Compound & Symmetry & Case & Method & Remark & Result \\
\hline
Na₈Au₂Te₅Br₂Cl₂₈ & P1̄ & - & r2SCAN+rVV10 & - & shear modulus 6 GPa; Young's modulus 17 GPa \\
MnGeO₃ & Pmma & - & r2SCAN+U & - & log moment slope with log volume 0.14; hydrostatic bulk modulus 192 GPa \\
Ca₃Al₂Si₃O₁₂ & Ia3̄d & point defect V_Al & r2SCAN with HSE06 band edges & further charges may be stable & transition level above valence band (-2/-3) 3.02 eV; transition level below conduction band (-2/-3) 4.05 eV \\
PdNiGe₂ & P2₁/m & under 6 GPa & HSE06 & - & volume 14 Å³/atom \\